DFT results

Calculations on tetragonal PbAg$_{5}$F$_{8}$ (space group I$\bar{4}$, no. 82) with r²SCAN yield a net moment of 0.00 μB per formula unit. Calculations on trigonal PtMnMgCuSe$_{4}$ (space group P$\bar{3}$m1, no. 164) with r2SCAN+rVV10 (remark: the magnetic order is undecided) yield a net moment of 0.00 μB per formula unit. With GGA-PBEsol, we obtain for VRhSb (space group F-43m) (remark: other calculations of this phase find no net moment) a net moment of 1.00 μB per formula unit. Calculations on cubic Ag$_{7}$Pt (space group Fm$\bar{3}$m, no. 225) with r²SCAN yield a net moment of 0.00 μB per formula unit. Calculations on tetragonal Pd$_{11}$CoY$_{4}$ (space group I4/mmm, no. 139) with r²SCAN (remark: the magnetic order is undecided) yield a net moment of 2.06 μB per formula unit. Calculations on rhombohedral LuBN$_{2}$ (space group R$\bar{3}$m, no. 166) with r2SCAN+rVV10 yield a net moment of 0.00 μB per formula unit. With optB88-vdW, we obtain for RuCoGeAl (space group P4mm) a net moment of 0.33 μB per formula unit. With r²SCAN, we obtain for tetragonal Ni$_{5}$MnTe (space group P4/mmm, no. 123) a net moment of 6.1 μB per formula unit. With r2SCAN+D3(BJ), we obtain for monoclinic Pt$_{2}$SnV$_{2}$Te$_{10}$ (space group Cm, no. 8) (remark: another spin order may be lower) a net moment of 3.48 μB per formula unit. Calculations on NbFeSb (space group F-43m) with optB88-vdW yield a net moment of 0.00 μB per formula unit. Calculations on CaHfNi2Sb2 (space group I-42d) with r²SCAN yield a net moment of 0.00 μB per formula unit. With LDA, we obtain for hexagonal PrLaCl$_{6}$ (space group P$\bar{6}$, no. 174) (remark: other calculations of this phase find no net moment) a net moment of 2.0 μB per formula unit. Calculations on monoclinic Pu$_{3}$LaCs$_{2}$O$_{12}$ (space group C2/m, no. 12) with r2SCAN+U yield a net moment of 0.00 μB per formula unit. With r2SCAN+U, we obtain for rhombohedral ReCrK$_{2}$O$_{6}$ (space group R3, no. 146) a net moment of 0.00 μB per formula unit. With r2SCAN+rVV10, we obtain for monoclinic CuGe$_{2}$P$_{3}$ (space group Cc, no. 9) a net moment of 0.00 μB per formula unit. Calculations on tetragonal AuMn$_{2}$CrN (space group P4/mmm, no. 123) with r²SCAN (remark: another spin order may be lower) yield a net moment of 10.39 μB per formula unit. With r²SCAN, we obtain for trigonal Ir$_{3}$Al$_{3}$Bi$_{4}$La$_{2}$O$_{18}$ (space group P$\bar{3}$, no. 147) a net moment of 0.00 μB per formula unit. With GGA-PBE, we obtain for CsAgCl3 (space group I4/mmm) a net moment of 0.00 μB per formula unit. Calculations on cubic RhBiSe (space group P2$_{1}$3, no. 198) with r2SCAN+rVV10 yield a net moment of 0.00 μB per formula unit. With HSE06, we obtain for TlHgF3 (space group Pnma) a net moment of 0.00 μB per formula unit. Calculations on tetragonal RhRb$_{2}$CsO$_{4}$ (space group I$\bar{4}$m2, no. 119) with vdW-DF2 (remark: another spin order may be lower) yield a net moment of 2.0 μB per formula unit. With r²SCAN, we obtain for monoclinic NiHf$_{2}$Ge$_{2}$ (space group C2/m, no. 12) a net moment of 0.00 μB per formula unit. Calculations on GeSiO4 (space group C2221) with r²SCAN yield a net moment of 0.00 μB per formula unit. With HLE17, we obtain for MnCu2SiS4 (space group Pmn21) (remark: other calculations of this phase find no net moment) a net moment of 5.00 μB per formula unit. With HSE06, we obtain for BaSr4CaO6 (space group Pmmm) a net moment of 0.00 μB per formula unit. Calculations on rhombohedral Fe$_{2}$MgLa$_{4}$O$_{12}$ (space group R$\bar{3}$, no. 148) with r2SCAN+U yield a net moment of 0.00 μB per formula unit. Calculations on BiAl2Te4 (space group P-4n2) with r2SCAN+rVV10 yield a net moment of 0.00 μB per formula unit. Calculations on α-Mg$_{3}$Sb$_{2}$ with r²SCAN yield a net moment of 0.00 μB per formula unit. Calculations on monoclinic ScGeTe$_{3}$ (space group P2$_{1}$/m, no. 11) with r2SCAN+rVV10 yield a net moment of 0.00 μB per formula unit. With r²SCAN, we obtain for Sr4CaGaSi2 (space group I4/mcm) a net moment of 0.00 μB per formula unit. With r²SCAN, we obtain for rhombohedral MgCsH$_{3}$ (space group R$\bar{3}$m, no. 166) a net moment of 0.00 μB per formula unit. Calculations on half-Heusler BiPdDy with GGA-PBEsol (remark: not the ground state) yield a net moment of 4.78 μB per formula unit.